First-principles data

chalcopyrite AgAlSe2 (I-42d) was studied in PET-OMAD-S (machine-learned potential), where its volume of the unit cell (16 atoms) equals 385.2 Å³.

BiBr3 (bismuth(III) bromide) (P42/m) was studied in r2SCAN+D4, where its unit cell volume (16 atoms) equals 493.6 Å³.

Within PET-OMat-S (machine-learned potential), Hf2ZrPdNiCuAl3 (Pm) is found to have a unit cell volume of 149.8 Å³ and a number of atoms in the cell of 9.

Within r2SCAN, the yttrium niobium boride YNbB4 (P6/mmm) is found to have a conventional cell volume of 62.52 Å³, a number of atoms in the cell of 6 and a volume per atom of 10.42 Å³.

Within PBEsol, the cobalt tungsten germanide Co2WGe2 (I4/mmm) is found to have a cell volume V of 132.4 Å³ and a number of formula units Z of 2.

LiBrF6 (R-3) was studied in SevenNet-l3i5 (machine-learned potential) (remark: doubtful: it relaxed to a cell whose proportions differ from the given one's by over 8%), where its volume of the conventional unit cell (hexagonal axes) equals 442.8 Å³ and its number of formula units Z equals 3.

Within PBEsol, Mg4Be3S6Se (R3m) is found to have a unit cell volume (hexagonal axes, 42 atoms) of 806.5 Å³.

Mg4Sn3GeN8 (P1) was studied in PET-OMAD-S (machine-learned potential), where its unit cell volume equals 214.1 Å³ and its number of atoms in the cell equals 16.

the samarium silver sulfide SmAgS2 (R-3m) was studied in vdW-DF-cx, where its unit cell volume (hexagonal axes) equals 255.1 Å³ and its number of formula units Z equals 3.

the lithium zirconium oxide Li8ZrO6 (R-3) was studied in r2SCAN, where its cell volume (hexagonal axes, 45 atoms) equals 397.8 Å³.

GeSbTe3 (R-3) was studied in PET-OMat-S+D3(BJ) (machine-learned potential), where its unit cell volume (hexagonal axes, Z = 6) equals 938.6 Å³.

Within r2SCAN, the silver thallium sulfide AgTlS (Pnma) is found to have a conventional cell volume of 291.6 Å³ and a number of atoms in the cell of 12.

Within MACE-MPA-0 (machine-learned potential), InNbO4 (indium orthoniobate) (P-4m2) is found to have a unit-cell volume (6 atoms) of 69.95 Å³ and a volume per atom of 11.66 Å³.

Within HISS+SOC, TiS (titanium monosulphide) (P-6m2) is found to have a unit cell volume of 28.70 Å³ and a number of atoms in the cell of 2.

intermetallic MoCo5PtAl (Amm2) was studied in MACE-MPA-0 (machine-learned potential), where its conventional cell volume equals 195.5 Å³ and its number of formula units Z equals 2.

the gallium chromium chloride GaCrCl3 (Cc) was studied in r2SCAN+U, where its cell volume V equals 484.6 Å³ and its number of formula units Z equals 4.